Calculated properties

Task: estimate the r2SCANh result for monoclinic Ga₂Te₃ (Cc, no. 9).
Answer: volume of the unit cell (20 atoms) 639.4 Å³